## antifluorite dilithium oxide
SevenNet-l3i5+D3(BJ) (machine-learned potential) results
unit cell volume (12 atoms): 94.11 Å³

## ordered Sn$_{0.5}$Ge$_{0.5}$ in P6$_{3}$mc
SevenNet-l3i5 (machine-learned potential) results
volume of the conventional unit cell: 116.6 Å³
number of atoms in the cell: 4

## GeSiC2 in P-4m2
DFT-LDA results
unit cell volume: 42.97 Å³
number of formula units Z: 1
volume per atom: 10.74 Å³

## CaGa$_{3}$LiRu in R3m
GGA-PBEsol results
unit-cell volume (hexagonal axes, 18 atoms): 310.0 Å³

## C$_{9}$H$_{7}$N$_{3}$O in C2/c
r2SCAN+rVV10 results
volume of the unit cell (160 atoms): 1514 Å³

## Rh$_{2}$RuSn$_{3}$U$_{3}$ in P$\bar{6}$
MACE-MPA-0 (machine-learned potential) results
volume of the conventional unit cell (9 atoms): 188.3 Å³
volume per atom: 20.92 Å³

## Mo2NiSb in C2/m
r²SCAN results
volume of the unit cell: 506.6 Å³
number of atoms in the cell: 32
volume per atom: 15.83 Å³

## In$_{2}$O$_{5}$Ta$_{2}$ in C2/m
r²SCAN results
cell volume: 357.5 Å³
number of atoms in the cell: 18
volume per atom: 19.86 Å³

## magnesium disulfate (MgS$_{2}$O$_{7}$) in P2$_{1}$/c
r²SCAN results
volume of the conventional unit cell (Z = 4): 517.2 Å³

## Au$_{3}$NbTe$_{4}$ in P$\bar{4}$2m
r²SCAN results
unit cell volume: 230.8 Å³
number of atoms in the cell: 8
volume per atom: 28.85 Å³

## IrMn$_{3}$Ta$_{2}$ in R$\bar{3}$m
r²SCAN results
unit-cell volume (hexagonal axes, Z = 3): 265.7 Å³
volume per atom: 14.76 Å³

## ordered Zr$_{0.5}$Hf$_{0.5}$O$_{2}$ in I4$_{1}$/a
GGA-PBEsol results
unit cell volume (24 atoms): 262.7 Å³

## Mg$_{5}$Ta$_{2}$Zr$_{2}$ in Immm
r²SCAN results
volume of the conventional unit cell (Z = 2): 384.1 Å³
volume per atom: 21.34 Å³

## Au5GaP in P4/mmm
optB88-vdW results
volume of the conventional unit cell: 129.3 Å³
number of formula units Z: 1

## Ge$_{2}$SbTi$_{8}$ in C2/m
r²SCAN results
cell volume (Z = 2): 371.1 Å³

## F$_{5}$SbV in C2/c
r2SCAN+U results
unit cell volume: 426.7 Å³
number of atoms in the cell: 28
volume per atom: 15.24 Å³

## AlInSSe$_{5}$Zn$_{3}$ in R3
optB88-vdW results
conventional cell volume (hexagonal axes, 33 atoms): 820.0 Å³

## CaCu5 in P6/mmm
GGA-PBEsol results
unit-cell volume: 86.92 Å³
number of atoms in the cell: 6

## LaGaAl2O6 in P-1
HSE results
unit cell volume: 245.2 Å³
number of formula units Z: 2
volume per atom: 12.26 Å³

## LiBiO3 in R-3c
GGA-PBE results
unit cell volume (hexagonal axes, Z = 6): 382.5 Å³

## potassium chlorostannate (K$_{2}$SnCl$_{6}$) in P$\bar{3}$m1
GGA-PBEsol results
unit cell volume (Z = 1): 255.6 Å³

## Mg$_{31}$O$_{32}$Zn in P4/mmm
r²SCAN results
unit cell volume: 595.2 Å³
number of atoms in the cell: 64

## LaPt$_{2}$Sc in Amm2
r²SCAN results
unit cell volume: 175.9 Å³
number of atoms in the cell: 8
volume per atom: 21.99 Å³

## Ag$_{3}$GaSr in I4mm
GGA-PBEsol results
conventional cell volume (Z = 2): 219.9 Å³